Computed values

r2SCAN meta-GGA predicts that LaScPt₂ in R-3m, rhombohedral has a B0 of 94 GPa. r2SCAN meta-GGA predicts that tellurium trioxide in Pnma, orthorhombic (T = 300 K) has a cutoff frequency for 50% of the phonon heat transport in 100 nm grains of 125 cm^-1 and a cutoff frequency for 90% of the phonon heat transport in 100 nm grains of 220 cm^-1. r2SCAN meta-GGA predicts that a neutral silicon vacancy (V_Si) (site 4 of 9) in Sn₂Ge₅Si₉ in P1, triclinic (32-atom cell, μi = μi(pure element)) has an E_form of 1.8 eV. r2SCAN meta-GGA gives TmNiC₂ in Amm2, orthorhombic a Fermi-level density of states of 0.23 per eV per atom. r²SCAN + SOC predicts that CB electrons in zirconium diselenide in P6₃mc, hexagonal (remark: The undoped crystal's own electrons and holes change the coefficient by 10 μV/K or more up to 10¹⁸ per cm³ at 600 K and up to 10¹⁹ at 900 K, and the second set's often at heavier doping and lower temperature too. Those values hang on the gap, and on giving electrons and holes the same relaxation time. r2SCAN usually makes a gap too narrow. HSE06 gives these bands a gap of 0.92 eV) has a thermoelectric power (TEP) at 900 K with doping of 1e+19 per cubic centimetre of -303 μV/K, a thermoelectric power (TEP) at 900 K with doping of 1e+20 per cubic centimetre of -364 μV/K and a thermoelectric power (TEP) at 900 K with doping of 1e+21 per cubic centimetre of -174 μV/K. r2SCAN meta-GGA predicts that the (211) surface plane of Cr3Si-type Nb₃Sb (terminated by Nb over NbSb) has a workfunction of 3.8 eV. r2SCAN meta-GGA predicts that La₃Pt₅Al₆ in Pmmn, orthorhombic has a Drude plasma energy ħΩ_p of 3.06 eV, a root-mean-square Fermi velocity of 3.52 ×10⁵ m/s, a ρλ of 20.6 ×10⁻¹⁶ Ω m², a minimum plasma frequency of 1.77 eV, a largest principal value of ωp of 4.38 eV and a resistivity scaling figure of merit ρλ for the best axis of 11.0 ×10⁻¹⁶ Ω m². r2SCAN meta-GGA predicts that La₄CuAl₃O₁₂ in Im-3m, cubic (remark: has imaginary modes; without LO-TO splitting) has a highest Γ-point phonon frequency of 735 cm^-1. r²SCAN+rVV10 with HSE06 band edges gives vanadium on the copper site in CuHg₂AlSe₄ in I-4, tetragonal (at the defect's most favorable μ limit) (remark: further charges may be stable) a defect formation energy of the +4 charge state for EF at the valence band edge of 1.07 eV, a defect formation energy of the +2 charge state for EF at the valence band edge of 0.26 eV and a defect formation energy of the +1 charge state for EF at the valence band edge of 0.99 eV. r2SCAN meta-GGA gives Be₂PH in I-42d, tetragonal a crystal density of 2.01 g/cm³, a decomposition energy (negative if stable) of 322 meV atom⁻¹, an E_coh of 3.25 eV per atom and a total DOS at the Fermi energy of 0.04 per eV per atom. r2SCAN meta-GGA gives Cr₂Pd₃Pt₃ in Fmmm, orthorhombic (remark: not the ground state) a volume of 15 Å³ per atom. HSE06 hybrid DFT gives NiC₂N₂SeS in Cm, monoclinic (++− spin pattern) (remark: doubtful) an energy relative to the FM-initialized state of 12.55 meV per Ni atom. PET-OMat-S (machine-learned potential) predicts that NbV₂ in Fd-3m, cubic has a volume of 15 Å³ per atom. DFT (PBEsol) predicts that zirconium on the yttrium site (Zr_Y) in lanthanum yttrium oxide in R-3, rhombohedral (1/6 substitution) has a M_tot per cell of 0.955 μ_B and a largest local spin magnetic moment μ_spin of 0.074 μ_B. r2SCAN meta-GGA gives Sr₂CaRh₄Sb₃ in P-4m2, tetragonal a zz component of the Sr electric-field-gradient tensor in its principal axis system of 2.57 ×10²¹ V/m², an electric field gradient asymmetry η at the strontium nucleus of 0.73, an unsigned quadrupole coupling constant (QCC) of Sr of 19.0 MHz, a Sr NQR frequency ν_NQR (highest line) of 3.02 MHz, a zz component of the Ca electric-field-gradient tensor in its principal axis system of 3.07 ×10²¹ V/m² and an electric field gradient asymmetry η at the calcium nucleus of 0.00. r2SCAN meta-GGA gives HfZrFeGe₂ in C2/m, monoclinic a Fermi-level density of states of 0.41 per eV per atom. r²SCAN+rVV10 gives Im-3m Fe(110) on Pm-3m MgAg(110) an ideal work of separation of 2.99 J m⁻², a minimum interfacial distance of 2.69 Å and a contact potential across the interface of 0.87 eV. HSE06 hybrid DFT predicts that an antimony vacancy (V_Sb) in kermesite (antimony oxysulfide) in P-1, triclinic (lattice site 2i, frac. coords [0.33, 0.85, 0.59]) (remark: further charges may be stable) has a charge-state transition level (+/3−) referenced to the VBM of 1.22 eV and a charge-state transition level (+/3−) under the CBM of 0.74 eV. r2SCAN meta-GGA gives V₅GeSi₂ in I4/mcm, tetragonal a Fermi-level density of states of 0.54 per eV per atom. r²SCAN+rVV10 predicts that TaICl₃ in Immm, orthorhombic has an E_above_hull of 17 meV atom⁻¹, an E_coh of 4.10 eV per atom, a crystal density of 4.92 g/cm³ and a ΔHf (incl. SOC) of -1.350 eV per atom. r2SCAN meta-GGA predicts that Zr₂Ni₂GaSb in I-42d, tetragonal has a conduction-band density-of-states effective mass of 1.4 m₀, a Nc at 300 K of 4.3e+19 per cm³, an energy offset of the second conduction band from the first of 0.00 eV, a hole mass of 1.4 m₀, a hole density-of-states effective mass of 5.5 m₀ and an effective valence band density of states (300 K) of 3.2e+20 per cm³. r²SCAN+U gives Sr₂CeYCu₂RuO₁₀ in I4mm, tetragonal a shortest Ru–O distance of 1.92 Å, a shortest Cu–O distance of 1.93 Å, a shortest Ce–O distance of 2.28 Å, a shortest Y–O distance of 2.33 Å and a shortest Sr–O distance of 2.73 Å. HSE06 + SOC predicts that holes in FeZrTe in F-43m has a thermoelectric power (TEP) at 600 K with doping of 1e+18 per cubic centimetre of 751 μV/K, a thermoelectric power (TEP) at 600 K with doping of 1e+19 per cubic centimetre of 553 μV/K, a thermoelectric power (TEP) at 600 K with doping of 1e+20 per cubic centimetre of 356 μV/K and a thermoelectric power (TEP) at 600 K with doping of 1e+21 per cubic centimetre of 171 μV/K. r²SCAN-L gives Ta₃Nb in Cmcm, orthorhombic (remark: doubtful: it includes the strain energy of another functional's geometry) an E_f of 0.0 eV per atom. r²SCAN+rVV10 predicts that C₁₆H₁₄CaO₈ in C2/c, monoclinic has an average Ca Bader charge of 1.67 e, an average H Bader charge of 0.24 e, an average C Bader charge of 0.32 e and an average O Bader charge of -1.27 e. r2SCAN meta-GGA predicts that CeAuZn in Pnma, orthorhombic has a shear modulus of 24.1 GPa, an E of 65.1 GPa, a Poisson's ratio of 0.35, a crystal density of 10.2 g/cm³, a bulk modulus B of 68.8 GPa and an AU of 0.64. r²SCAN+rVV10 gives La₃As₂Se in P-3m1, trigonal an As 4p-band center vs. EF (occupied states) of -2.45 eV, a Se 4p electron count per atom (filled states) of 4.5 and a Se 4p-band center vs. EF (occupied states) of -4.21 eV. r²SCAN+rVV10 gives Mg₇Cd₁₆Zn₈VSe₃₂ in P1, triclinic an E_f of -0.9 eV per atom. r²SCAN+rVV10 with HSE06 band edges gives a selenium vacancy (V_Se) in InSbSe in Cm, monoclinic (2a position with (x, y, z) = (0.89, 0, 0.22)) (remark: further charges may be stable) an unpaired-electron count n_unp at a net charge of 0 of 0.00 and an unpaired-electron count n_unp at a net charge of -1 of 1. r²SCAN+rVV10 predicts that Sn₅SbSe₄ in I4/m, tetragonal has a shortest Sn–Se distance of 2.90 Å and a shortest Sn–Sb distance of 2.98 Å. HSE06 + SOC gives CB electrons in silver plumbite in C2/c, monoclinic a maximum power factor divided by relaxation time at 300 K of 3.1 ×10¹⁰ W/(m K² s), a maximum power factor divided by relaxation time at 600 K of 9.8 ×10¹⁰ W/(m K² s) and a maximum power factor divided by relaxation time at 900 K of 22 ×10¹⁰ W/(m K² s). r²SCAN+U gives calcium chromite in Pmmn, orthorhombic (remark: without LO-TO splitting) a highest Γ-point phonon frequency of 678 cm^-1.